Simulation summary

Hf2Si in I4/mcm, #140 | SevenNet-l3i5 (machine-learned potential) | average volume per atom 18.7 Å³/atom
Zr2PdSb3 in P-4m2 | DFT (r2SCAN) | D_calc 8.04 g/cc | cohesive energy E_c 4.52 eV per atom | electronic DOS g(E_F) 0.45 per eV per atom